Formula; Space group; Functional; Remark; Formation energy from the elements [eV atom⁻¹]
Cd2 Cu2 Pd1; R3̄m, no. 166; GAM; -; -0.11
K2 Na1 Nb1 Se4; I4̄2m, no. 121; r2SCAN+rVV10; -; -1.25
InCuSb2; Cmmm; PET-OMAD-S (machine-learned potential); -; 0.08
Cu1 Ir1 Ru1; P4/nmm, no. 129; r2SCAN meta-GGA; -; 0.04
ordered In₀.₄Al₀.₄Ga₀.₂P₀.₈As₀.₂; Imm2, no. 44; BEEF-vdW; -; -0.41
Ni2InSe3; P-3m1; r2SCAN meta-GGA; -; -0.41
Fe1 Ga2 Hf1; Cmcm, no. 63; HSE06 hybrid DFT; doubtful; -0.30
Ca1 Mn1 Na1 O4; Pnma, no. 62; r2SCAN+U; -; -2.22
Au2 In1 Se5 Y1; P1̄, no. 2; r2SCAN+rVV10; -; -0.80
C₅H₈S₃; C2/c, no. 15; rVV10; -; -0.13
As1 Bi7 S12; Pm, no. 6; vdW-DF-cx; doubtful: it includes the strain energy of another functional's geometry; -0.45
Cl2 N3 S1 Se1 Ti1; P1̄, no. 2; rev-vdW-DF2; -; -0.44
F11 Li4 Mn3 O1; P1, no. 1; r2SCAN+U; -; -2.87
Ge1 Mn6 Po4; P4/nmm, no. 129; r2SCAN+rVV10; -; -0.28
Ac1 Cu1 O6 Se1; P312, no. 149; mBEEF; -; -1.67
Mo5 Ta2 Ti1; I4/mmm, no. 139; WC; doubtful: it includes the strain energy of another functional's geometry; -0.14
RaNb5O8; P4/m; r2SCAN meta-GGA; -; -2.70
Cd1 Hg2 S3; Cc, no. 9; r2SCAN+rVV10; -; -0.39
Ga1 Sb1 Sn2; P3m1, no. 156; r2SCAN+rVV10; -; -0.04
FeOs2O8; P-3; r2SCAN+rVV10; -; -1.06
O8 Pa3; P6̄2m, no. 189; r2SCAN meta-GGA; -; -3.56
LiTcF6; Fm-3m; r2SCAN meta-GGA; -; -2.55
Au1 Nb2 Ru1; P4/mmm, no. 123; r2SCAN meta-GGA; -; -0.20
Zr4Si4Se3S; I4mm; r2SCAN meta-GGA; -; -1.24
CuC₆O₄N₈H₄; P1̄, no. 2; r2SCAN+rVV10; -; 0.07
Ag12In3Sn; P4/mmm; r2SCAN meta-GGA; -; -0.02
Cu4 Nb4 Si4 Ta1; I4/m, no. 87; r2SCAN meta-GGA; -; -0.55
Au1 Ca1 Li1; Imm2, no. 44; HSE06 hybrid DFT; -; -0.51
ordered Cs₀.₅Rb₀.₅LiS; P4mm, no. 99; DFT-LDA; -; -1.35
F6 Mo1 Zn1; R3̄, no. 148; r2SCAN+U; -; -2.69
Ca1 Ir1 Rh3 Sr1; R3m, no. 160; vdW-DF; doubtful: it includes the strain energy of another functional's geometry; -0.46
As2 Mg2 Ni1; P6₃/mmc, no. 194; r2SCAN meta-GGA; -; -0.49